DFT results

1. AlHgAgSe3 [C2221]: r2SCAN+D4 M_tot 0.00 μB per formula unit
2. Ni9ReNb2 [C2/m]: DFT (r2SCAN) net moment per formula unit 0.00 μB
3. Zn8PdV3 [P4/mmm]: DFT-PBEsol (remark: not the ground state; doubtful) total spin moment 0.68 μB per formula unit
4. Co4Pt3Mn2 [C2/m]: DFT-PBEsol (remark: another spin order may be lower) magnetic moment 13.32 μB per formula unit
5. B2 NiMn [Pm-3m]: WC net moment per formula unit 4.35 μB
6. NiMnCuF6 [P42nm]: PBE+U total magnetic moment 0.00 μB/formula unit
7. Ga3Ag5Mg2 [I4/m]: DFT (r2SCAN) total magnetic moment per formula unit 0.00 Bohr magnetons
8. Al3O4 [P-3m1]: DFT (r2SCAN) net moment 0.00 μB/formula unit
9. Pt10Ni3Nb2 [C2/m]: DFT-PBE magnetic moment 0.00 μB/formula unit
10. Fe7Mo [Im-3m]: LDA (VWN) (remark: another spin order may be lower) total spin moment per formula unit 13.59 μB
11. Ag3AsO4 (silver orthoarsenate) [P-3m1]: DFT (r2SCAN) total spin moment per formula unit 0.00 μB
12. rhombohedral bismuth(III) telluride [R-3m]: r2SCAN+rVV10 magnetic moment per formula unit 0.00 μB
13. KN3 (potassium azide) [R-3m]: hybrid DFT (HSE06) magnetic moment 0.00 μB per formula unit
14. C8H16CuN6O7 [P-1]: r2SCAN+rVV10 total magnetic moment per formula unit 0.00 Bohr magnetons
15. TiCu4S4 [I-42m]: hybrid DFT (HSE06) total spin moment 0.00 μB/formula unit
16. FePt3Pd8 [P2/m]: r2SCAN-L (remark: another spin order may be lower) net moment per formula unit 6.14 μB
17. Cu10GdSr [P6/mmm]: DFT-PBE (remark: another spin order may be lower) total magnetic moment 7.16 μB per formula unit
18. rock-salt europium(II) telluride: B3LYP (remark: in its own antiferromagnetic order) magnetic moment 0.00 μB per formula unit
19. Sc8O6N [Fm-3m]: DFT (r2SCAN) magnetic moment per formula unit 0.00 μB
20. V2SiO4 [Pmma]: DFT (r2SCAN) (remark: the magnetic order is undecided) total magnetic moment per formula unit 0.00 μB
21. TaMgSbO6 [Pbcn]: r2SCAN+rVV10 total spin moment 0.00 μB/formula unit
22. IrBa6P [P-31m]: r2SCAN+rVV10 net magnetic moment 0.75 μB/formula unit
23. Ba2FeTaO6 (barium iron tantalate) [P4/mmm]: TPSS (remark: not the ground state) magnetic moment 4.23 μB/formula unit
24. Th2CsSe6 [Immm]: r2SCAN+rVV10 magnetic moment per formula unit 0.00 μB